Calculated properties

| compound | space group | system | theory | result |
|---|---|---|---|---|
| La₂Co₂NiPt | Pmma, orthorhombic | Pmma ordering, 0% unlike pairs | PBEsol+DMFT | electronic specific heat coefficient 33.744 mJ/(mol K²) |
| IrPt₃Sb₈ | R3̄, rhombohedral | - | r2SCAN meta-GGA | energy above hull (E_hull) 20 meV/atom; E_coh per atom 4.20 eV per atom; DOS at E_F 0.30 per eV per atom; unrenormalised electronic heat capacity coefficient 8.4 mJ/(mol K²); ρ 10.65 g/cm^3; E_form (SOC) -0.472 eV per atom |
| BaRhIrO₆ | P312, trigonal | - | r2SCAN meta-GGA | energy above hull (E_hull) 36 meV/atom; E_coh per atom 4.90 eV per atom; DOS at E_F 0.31 per eV per atom; unrenormalised electronic heat capacity coefficient 6.66 mJ/(mol K²); ρ 6.54 g/cm^3; E_form (SOC) -1.411 eV per atom |
| ScNi4Ga | Cmmm | - | r2SCAN meta-GGA | energy above hull (E_hull) 0.0 meV/atom; E_coh per atom 4.68 eV per atom; DOS at E_F 0.54 per eV per atom; unrenormalised electronic heat capacity coefficient 7.62 mJ/(mol K²); ρ 7.44 g/cm^3 |
| PdAuZn₆ | P4/mmm, tetragonal | - | r2SCAN meta-GGA | energy above hull (E_hull) 31 meV/atom; E_coh per atom 2.29 eV per atom; DOS at E_F 0.22 per eV per atom; unrenormalised electronic heat capacity coefficient 4.16 mJ/(mol K²); ρ 10.08 g/cm^3; E_form (SOC) -0.252 eV per atom |
| Fe₅Ga₃ | Cmmm, orthorhombic | - | r2SCAN meta-GGA | energy above hull (E_hull) 27 meV/atom; E_coh per atom 4.07 eV per atom; DOS at E_F 0.36 per eV per atom; unrenormalised electronic heat capacity coefficient 6.88 mJ/(mol K²); ρ 7.98 g/cm^3 |
| Mn₂Rh₃Ge | Cmmm, orthorhombic | - | r2SCAN meta-GGA | energy above hull (E_hull) 21 meV/atom; E_coh per atom 5.00 eV per atom; DOS at E_F 0.22 per eV per atom; unrenormalised electronic heat capacity coefficient 3.18 mJ/(mol K²); ρ 9.77 g/cm^3 |
| W₂CrMn₃ | R3̄m, rhombohedral | - | r2SCAN meta-GGA | energy above hull (E_hull) 158 meV/atom; E_coh per atom 4.69 eV per atom; DOS at E_F 0.82 per eV per atom; unrenormalised electronic heat capacity coefficient 11.58 mJ/(mol K²); ρ 12.42 g/cm^3; E_form (SOC) 0.164 eV per atom |